We ran HSE06 on Sr2Pt3Au4 [Fmmm, No. 69] and found that its calculated band gap is 0.00 eV.
We ran r²SCAN on YScIr [Pnma, No. 62] and found that its field gradient Vzz (Y) is -1.09 ×10²¹ V/m², its field gradient's asymmetry (Y) is 0.53, its field gradient Vzz (Sc) is 1.15 ×10²¹ V/m², its field gradient's asymmetry (Sc) is 0.80, its quadrupole coupling size (Sc) is 6.11 MHz and its highest NQR line (Sc) is 1.22 MHz.
When LiTiRhSn [F-43m, No. 216] is calculated with GGA-PBEsol, the volume is 15.0 Å³ per atom.
When (212)-oriented NiGe contact on (001)-oriented germanium, with silicon substituted for germanium at the interface (1.55×10¹⁴ per cm²) is calculated with r²SCAN (remark: the contact is strongly strained; an idealized interface; this method failed its lab check), the energy relative to the main interface site (in place of Ge, in the interior of Ge) is 0.41 eV, the energy relative to the main interface site (in place of Ge, in the seventh atomic layer of Ge) is 0.40 eV, the energy relative to the main interface site (in place of Ge, in the third atomic layer of Ge) is 0.40 eV, the energy relative to the main interface site (in place of Ge, in the first atomic layer of Ge) is 0.27 eV, the energy relative to the main interface site (in place of Ge, in the second atomic layer of NiGe) is 0.00 eV and the energy relative to the main interface site (in place of Ge, in the third atomic layer of NiGe) is 0.05 eV.
We ran r²SCAN on KAlMo2O8 [P-3m1, No. 164] and found that its quadrupole coupling size (Al) is 0.419 MHz, its highest NQR line (Al) is 0.126 MHz, its field gradient Vzz (Mo) is 2.41 ×10²¹ V/m², its field gradient's asymmetry (Mo) is 0.00, its quadrupole coupling size (Mo) is 1.28 MHz and its highest NQR line (Mo) is 0.385 MHz.
We ran r²SCAN on ZrNiPtZn [I-4m2, No. 119] and found that its elastic constant (C11) is 178 GPa, its elastic constant (C12) is 147 GPa, its elastic constant (C13) is 163 GPa, its elastic constant (C33) is 237 GPa, its elastic constant (C44) is 71.9 GPa and its elastic constant (C66) is 76.5 GPa.
When Ra2CaC6O6N6 [R-3] is calculated with r²SCAN shifted to the HSE06 gap, the refractive index at 589 nm (across c) is 1.96 and the refractive index at 589 nm (along c) is 1.63.
When Rb3Ca2UTe6 [C2/m] is calculated with r²SCAN+rVV10 shifted to the HSE06 gap, the refractive index at 589 nm (along b) is 2.32, the refractive index at 589 nm (at 41° from c) is 2.42 and the refractive index at 589 nm (at 23° from a) is 2.64.
When SrGeOS [Pbcm, No. 57] is calculated with r²SCAN, the electron mass (along c) is 0.38 m_e, the electron mass (along b) is 1.1 m_e and the electron mass (along a) is 1.3 m_e.
When Sr3Ga3Ge2NbO14 [P321, No. 150] is calculated with r²SCAN, the highest polar longitudinal frequency is 833 cm-1.
When LiNiSbO4 [Pmc21, No. 26] is calculated with r²SCAN+U, the formation energy is -1.67 eV per atom.
When MgCo [P4/mmm] is calculated with r²SCAN, the shear modulus is 51 GPa and the Young's modulus is 125 GPa.